Simulation summary

formula  space group  case  theory  remark  result  measured
tetragonal Ca2Pt7InP3  I-4m2, no. 119  -  DFT (r2SCAN)  -  convex hull distance ΔE_hull 0.0 meV per atom; E_coh per atom 5.30 eV per atom; density of states at the Fermi level 0.31 per eV per atom; unrenormalised electronic heat capacity coefficient 9.6 mJ/(mol K²); mass density 12.31 g cm⁻³; SOC-corrected formation energy -0.918 eV per atom  -
bilayer nickelate La-326 (La3Ni2O6)  -  -  r2SCAN+U  -  heat capacity at constant volume (50 K) 42 J/(mol K); heat capacity at constant volume (100 K) 113 J/(mol K); heat capacity at constant volume (200 K) 199 J/(mol K); heat capacity at constant volume (298 K) 234 J/(mol K); heat capacity at constant volume (600 K) 263 J/(mol K); heat capacity at constant volume (1000 K) 271 J/(mol K)  -
tetragonal Zr2Ni2GeSb(110) surface  I-42d, no. 122  6.3 Å film  PBEsol+DMFT  -  electronic heat capacity coefficient 4.002 mJ/(mol K²)  -
orthorhombic Ta3SiC  Cmcm, no. 63  -  DFT (r2SCAN)  -  convex hull distance ΔE_hull 12 meV per atom; E_coh per atom 7.91 eV per atom; density of states at the Fermi level 0.40 per eV per atom; unrenormalised electronic heat capacity coefficient 4.75 mJ/(mol K²); mass density 13.67 g cm⁻³; SOC-corrected formation energy -0.685 eV per atom  -
cubic strontium manganese trioxide (SrMnO3)  -  -  r2SCAN+U  -  heat capacity at constant volume (50 K) 12.5 J/(mol K); heat capacity at constant volume (100 K) 41.5 J/(mol K); heat capacity at constant volume (200 K) 81.0 J/(mol K); heat capacity at constant volume (298 K) 99.5 J/(mol K); heat capacity at constant volume (600 K) 117.0 J/(mol K); heat capacity at constant volume (1000 K) 122.0 J/(mol K)  -
tetragonal Co5PdCu2O2  I4/mmm, no. 139  -  PBEsol+DMFT  -  electronic heat capacity coefficient 279.0 mJ/(mol K²)  -
tetragonal NbFe2Pt3  P4/mmm, no. 123  -  DFT (r2SCAN)  -  convex hull distance ΔE_hull 50 meV per atom; E_coh per atom 5.93 eV per atom; density of states at the Fermi level 0.46 per eV per atom; unrenormalised electronic heat capacity coefficient 6.54 mJ/(mol K²); mass density 14.9 g cm⁻³; SOC-corrected formation energy -0.450 eV per atom  -
orthorhombic ZrTi3N4  Cmmm, no. 65  -  r2SCAN, harmonic, at constant volume  -  r2SCAN harmonic phonon heat capacity at 298 K 151.2 J/(mol K)  -
tetragonal ZrCu4Si2  P42/mnm, no. 136  -  DFT (r2SCAN)  -  convex hull distance ΔE_hull 0.0 meV per atom; E_coh per atom 4.76 eV per atom; density of states at the Fermi level 0.33 per eV per atom; unrenormalised electronic heat capacity coefficient 5.53 mJ/(mol K²); mass density 7.10 g cm⁻³  -
tetragonal NdRu2P2  I4/mmm, no. 139  -  PBEsol+DMFT  not the ground state  electronic heat capacity coefficient 5.830 mJ/(mol K²)  -
hexagonal Sr2Pd12Ga7  P-6, no. 174  -  DFT (r2SCAN)  -  convex hull distance ΔE_hull 35 meV per atom; E_coh per atom 4.17 eV per atom; density of states at the Fermi level 0.33 per eV per atom; unrenormalised electronic heat capacity coefficient 16.6 mJ/(mol K²); mass density 9.03 g cm⁻³  -
hexagonal Ti4AuInC2  P-6m2, no. 187  -  DFT (r2SCAN)  -  convex hull distance ΔE_hull 33 meV per atom; E_coh per atom 5.73 eV per atom; density of states at the Fermi level 0.61 per eV per atom; unrenormalised electronic heat capacity coefficient 11.44 mJ/(mol K²); mass density 7.59 g cm⁻³; SOC-corrected formation energy -0.762 eV per atom  -
trigonal Ti2CN  P3m1, no. 156  -  PBEsol+DMFT  -  electronic heat capacity coefficient 3.028 mJ/(mol K²)  -
orthorhombic CsGd2Ag3Se5  Cmcm, no. 63  -  r2SCAN+rVV10  -  phonon entropy at 50 K 89 J/(mol K); phonon entropy at 100 K 216 J/(mol K); phonon entropy at 200 K 384 J/(mol K); phonon entropy at 298 K 488 J/(mol K); phonon entropy at 600 K 678 J/(mol K); phonon entropy at 1000 K 817 J/(mol K)  -
Pd8ZnSi2  C2/m  -  DFT (r2SCAN)  -  convex hull distance ΔE_hull 46 meV per atom; E_coh per atom 4.49 eV per atom; density of states at the Fermi level 0.37 per eV per atom; unrenormalised electronic heat capacity coefficient 9.7 mJ/(mol K²); mass density 10.07 g cm⁻³  -
monoclinic Sc3CSeF  P21/m, no. 11  -  DFT (r2SCAN)  -  convex hull distance ΔE_hull 60 meV per atom; E_coh per atom 5.69 eV per atom; density of states at the Fermi level 0.48 per eV per atom; unrenormalised electronic heat capacity coefficient 6.78 mJ/(mol K²); mass density 4.18 g cm⁻³  -
tetragonal LuRu4B4  I41/acd, no. 142  -  DFT (r2SCAN)  -  convex hull distance ΔE_hull 0.0 meV per atom; E_coh per atom 6.55 eV per atom; density of states at the Fermi level 0.78 per eV per atom; unrenormalised electronic heat capacity coefficient 16.47 mJ/(mol K²); mass density 10.08 g cm⁻³  density 10.03 g/cm³ (measured density)
C54 titanium digermanide (TiGe2)  Fddd, no. 70  -2% biaxial strain in the (100) plane  PBEsol+DMFT  -  electronic heat capacity coefficient 2.514 mJ/(mol K²)  -
epsilon-magnesium phosphate hydroxide (Mg2(PO4)(OH))  -  -  DFT (r2SCAN)  -  phonon entropy at 50 K 4.5 J/(mol K); phonon entropy at 100 K 23.4 J/(mol K); phonon entropy at 200 K 75.6 J/(mol K); phonon entropy at 298 K 125.1 J/(mol K); phonon entropy at 600 K 241.2 J/(mol K); phonon entropy at 1000 K 342.0 J/(mol K)  -
tetragonal Zr4MnPd3  P4/mmm, no. 123  -  DFT (r2SCAN)  -  convex hull distance ΔE_hull 85 meV per atom; E_coh per atom 5.25 eV per atom; density of states at the Fermi level 0.82 per eV per atom; unrenormalised electronic heat capacity coefficient 15.44 mJ/(mol K²); mass density 8.27 g cm⁻³  -
hexagonal Gd3CoAl3Ge2  P-62m, no. 189  -  DFT (r2SCAN)  -  convex hull distance ΔE_hull 0.0 meV per atom; E_coh per atom 4.65 eV per atom; density of states at the Fermi level 0.23 per eV per atom; unrenormalised electronic heat capacity coefficient 4.95 mJ/(mol K²); mass density 7.12 g cm⁻³  -
hexagonal Ba3(BO3)P  P63/mmc, no. 194  -  DFT (r2SCAN)  -  heat capacity at constant volume (50 K) 57.6 J/(mol K); heat capacity at constant volume (100 K) 105.6 J/(mol K); heat capacity at constant volume (200 K) 141.6 J/(mol K); heat capacity at constant volume (298 K) 158.4 J/(mol K); heat capacity at constant volume (600 K) 182.4 J/(mol K); heat capacity at constant volume (1000 K) 192.8 J/(mol K)  -
monoclinic NaClO4·H2O  C2/c, no. 15  -  DFT (r2SCAN)  -  heat capacity at constant volume (50 K) 42.3 J/(mol K); heat capacity at constant volume (100 K) 74.7 J/(mol K); heat capacity at constant volume (200 K) 113.4 J/(mol K); heat capacity at constant volume (298 K) 138.6 J/(mol K); heat capacity at constant volume (600 K) 178.2 J/(mol K); heat capacity at constant volume (1000 K) 197.1 J/(mol K)  -
tetragonal Cr2Ru3Al  P4/mmm, no. 123  -  PBEsol+DMFT  -  electronic heat capacity coefficient 42.534 mJ/(mol K²)  -